We ran r2SCAN+rVV10 on Y6GeTe3Se2 in C2/m and found that its elastic tensor component C11 is 126 GPa, its elastic tensor component C12 is 36.1 GPa, its elastic tensor component C13 is 52.6 GPa, its elastic tensor component C22 is 126 GPa, its elastic tensor component C23 is 52.4 GPa and its elastic tensor component C33 is 113 GPa. When recoil-free γ-ray resonance absorption by gadolinium-155 in Ta7GdO19 in P-6c2, hexagonal is calculated with r²SCAN, the δ(Gd) relative to the SmPd3 source is 0.63 mm/s, the quadrupole coupling eQV_zz at the Gd site is 0.31 mm/s, the electric field gradient V_zz at Gd is 0.70 ×10²¹ V/m² and the EFG asymmetry (Gd) is 0.00. We ran HSE on Zr2MgO5 in Cmcm, orthorhombic and found that its calculated direct band gap is 6.17 eV and its calculated band gap in the presence of spin-orbit coupling is 6.04 eV. Measurements on EuTe (phase not stated) find a zone-centre LO phonon of 145 cm⁻¹ (1.8 K, resonant Raman scattering). When rock-salt EuTe in Fm-3m is calculated with r2SCAN+D4 (remark: the same as without the splitting, since it is a metal in r²SCAN+D4), the highest Γ-point phonon frequency including LO-TO splitting is 113 cm^-1. We ran r²SCAN on CoGe in P6/mmm, hexagonal and found that its V/N is 13.5 Å^3/atom. We ran Meep, on r2SCAN on Os3Ba2Si5 in Ibam, orthorhombic and found that its dense-line contrast of the mask is 97.5 % and its best focus (BF) difference between two pitches on the photomask is 5.5 nm. We ran r2SCAN+rVV10 with HSE06 band edges on R3m MoS2(0001) on P-4m2 AlGaAs2(112) [zincblende (110)] and found that its VBM of MoS2 relative to AlGaAs2 is -0.22 eV and its CBM of MoS2 relative to AlGaAs2 is -0.56 eV. We ran r2SCAN + SOC on AuDyGe in P6_3mc, hexagonal (remark: The undoped crystal's own electrons and holes change the coefficient by 10 μV/K or more up to 10²⁰ per cm³ at 300 K, up to 10²⁰ at 600 K and up to 10²⁰ at 900 K, and the second set's often at heavier doping and lower temperature too. Those values, of which some even have their sign reversed, hang on the overlap, and on giving electrons and holes the same relaxation time. r2SCAN can close a real gap. In the DFT code and without spin-orbit coupling, HSE06 gives these bands no gap) and found that its Seebeck coefficient S of the undoped material at room temperature is -33 uV/K, its Seebeck coefficient S of the undoped material at 600 K is -27 uV/K and its Seebeck coefficient S of the undoped material at 900 K is -16 uV/K. We ran r2SCAN+U on hexagonal FeNaCs2F6 in R-3m, rhombohedral (temperature: 300 K) and found that its median mean free path of heat-carrying phonons is 19 nm, its median group velocity of heat-carrying phonons is 1.9 km/s and its median heat-carrier lifetime is 7.9 ps. When CsN2H6Te in C2/c, monoclinic is calculated with r2SCAN+rVV10, the lightness (L*) is 37, the colour parameter a* is 7, the b* is -16 and the C*_ab is 17. We ran r2SCAN+rVV10 on NaC6O2Br4 in P2_1/c, monoclinic (remark: without LO-TO splitting) and found that its highest phonon wavenumber at q = 0 (without LO–TO splitting) is 1583 cm^-1. When a S monovacancy in chalcopyrite GaCuS2 in I-42d, tetragonal is calculated with DD-RSH-CAM, the trap level E_t − E_v (0/-) is 2.19 eV, the trap depth E_c − E_t (0/-) is 0.58 eV, the trap level E_t − E_v (-/2-) is 2.40 eV and the trap depth E_c − E_t (-/2-) is 0.36 eV.